YMn6Ge6 (space group Immm) was studied in DFT-r2SCAN, where its average Y Bader charge equals 1.62 e, its average Mn Bader charge equals 0.26 e and its average Ge Bader charge equals -0.53 e.
Within DFT-r2SCAN, PdPt14Al (space group Amm2) is found to have an average Pd Bader charge of -0.07 e, an average Pt Bader charge of -0.15 e and an average Al Bader charge of 2.15 e.